| Crystal | Space group | Functional | Bulk modulus [GPa] |
|---|---|---|---|
| MoTeSe | P-6m2 | r²SCAN+rVV10 | 45 |
| Fe2Mn13 | P-1 | r²SCAN | 84 |